Simulation summary

Crystal & Space group & System & Theory & Remark & Result \\
\hline
Ba4TiN4 & P-1 & C on N's site, site 2i at 0.08 0.64 0.14 & r²SCAN with HSE06 band edges & - & (2+/3+) level relative to the valence band maximum 0.44 eV; (2+/3+) level's depth below the conduction band minimum 1.23 eV; (−/0) level relative to the valence band maximum 0.98 eV; (−/0) level's depth below the conduction band minimum 0.69 eV \\
zinc-blende gallium(III) arsenide & F-43m & (Si(As)–V(Ga)) defect complex & DFT-r2SCAN & Si_As–v_Ga can rearrange into a lower defect & (3−/2−) level relative to the valence band maximum 0.89 eV \\
SrZrF6 & Cmme & Cr on Zr's site & DD-RSH-CAM & - & (+/2+) level relative to the valence band maximum 0.14 eV; (+/2+) level's depth below the conduction band minimum 12.44 eV; (0/+) level relative to the valence band maximum 2.34 eV; (0/+) level's depth below the conduction band minimum 10.25 eV; (−/0) level relative to the valence band maximum 4.45 eV; (−/0) level's depth below the conduction band minimum 8.14 eV \\
lanthanum diarsenide (LaAs2) & Cc & H(i) & r²SCAN with HSE06 band edges & - & (−/+) level relative to the valence band maximum 0.86 eV; (−/+) level's depth below the conduction band minimum 0.19 eV \\
melt-quenched amorphous O60Sc40 & - & Mg(Sc), site-averaged & DFT-HSE06 & this method failed its lab check; a learned potential made the glass; the carrier often lies away from the defect & (−/0) level relative to the valence band maximum 0.95 eV; (−/0) level's depth below the conduction band minimum 4.53 eV \\
calcium thiocyanate (Ca(SCN)2) & C2/c & V(Ca) & DFT-HSE06 & - & (−/0) level relative to the valence band maximum 1.03 eV; (−/0) level's depth below the conduction band minimum 3.57 eV; (2−/−) level relative to the valence band maximum 1.21 eV; (2−/−) level's depth below the conduction band minimum 3.38 eV \\
CuGaOS & P21/c & interstitial H & DFT-HSE06 & - & (−/+) level relative to the valence band maximum 0.78 eV; (−/+) level's depth below the conduction band minimum 0.55 eV \\
CuZn2AlS4 & I-42m & N(S) & DFT-HSE06 & further charges may be stable & (−/0) level relative to the valence band maximum 0.63 eV; (−/0) level's depth below the conduction band minimum 2.45 eV \\